At the r²SCAN level, antiperovskite BiMg3N shows a unit cell volume of 84.95 Å³, a number of atoms in the cell of 5 and a volume per atom of 16.99 Å³.
According to HSE, CeIn2 (Cmmm, No. 65) has a unit cell volume (Z = 2) of 163.6 Å³ and a volume per atom of 27.27 Å³.
According to rev-vdW-DF2, ordered Ti0.25Hf0.75Se0.5Te1.5 (P3m1, No. 156) has a unit cell volume (12 atoms) of 338.2 Å³.
At the PBEsol+U level, LaYO2 (R-3m) shows a unit cell volume (hexagonal axes) of 243.6 Å³ and a number of atoms in the cell of 12.